Task: estimate the DFT (r2SCAN) result for N on the O site complexed with Y on the Hf site in hafnon (HfSiO4) (remark: N_O–Y_Hf(+4) may not be converged; the host may rearrange around N_O–Y_Hf(+4)).
Answer: metastable (4+/3+) thermodynamic transition level above the valence band edge 0.46 eV

Task: estimate the DFT (r2SCAN) result for C on the O site in beta-Ga2O3.
Answer: metastable (4+/3+) thermodynamic transition level above the valence band edge 1.39 eV, metastable (3+/2+) thermodynamic transition level above the valence band edge 1.23 eV, metastable (2+/+) thermodynamic transition level above the valence band edge 1.64 eV and metastable (+/0) thermodynamic transition level above the valence band edge 1.11 eV

Task: estimate the DFT (r2SCAN) result for C on the Si site complexed with Hf on the Si site in α-quartz SiO2 (remark: C_Si–Hf_Si(-2) can rearrange into a lower defect; C_Si–Hf_Si(-2) has rearranged away from the named sites; the host may rearrange around C_Si–Hf_Si(-2); C_Si–Hf_Si can rearrange into a lower defect).
Answer: metastable (−/2−) thermodynamic transition level above the valence band edge 5.78 eV

Q: What does hybrid DFT (HSE06) give for La on the Zr site complexed with W on the Hf site in HfZrO4 in No. 7 (an ordered alloy) (remark: La_Zr–W_Hf(-7) may not be converged; some electrons of La_Zr–W_Hf(-7) may be the host's own; the host may rearrange around La_Zr–W_Hf(-7))?
A: The metastable (6−/7−) thermodynamic transition level above the valence band edge is 5.50 eV and the metastable (6−/7−) thermodynamic transition level below the conduction band edge is 0.09 eV.